{"compound": "Ag₅Al₇Y", "space_group": "C2", "system": "germanium on the aluminum site (Ge_Al) (next to 6 Ag, 7 Al and 1 Y), 1 in 14", "method": "r2SCAN+SOC", "density of electronic states g(E) within roughly 0.4 eV on either side of the Fermi level [states/eV per atom]": 0.240}
{"compound": "RbN₃ (001)/Na₂Te (111) heterostructure", "method": "r2SCAN+rVV10 with HSE06 band edges", "VBO (RbN₃ − Na₂Te) [eV]": -0.58, "CBO (RbN₃ − Na₂Te) [eV]": 2.26}